| compound | symmetry | functional | result |
|---|---|---|---|
| SnHg2Rb2I4 | I4/mmm, No. 139 | DFT (r2SCAN) | unit cell volume 734.7 Å³; number of formula units Z 2 |
| silicon diselenide (SiSe2) | P-3m1, No. 164 | r2SCAN+D3(BJ) | conventional cell volume (Z = 1) 64.20 Å³ |